Simulation summary

| crystal | space group | case | functional | remark | defect formation energy [eV] |
|---|---|---|---|---|---|
| monoclinic CdZn<sub>7</sub>S<sub>7</sub>Se | Pm, no. 6 | neutral Cd interstitial (Cd<sub>i</sub>), supercell size: 32 atoms, reference: pure elements | HSE06 | doubtful: it includes the strain energy of another functional's geometry | 3.93 |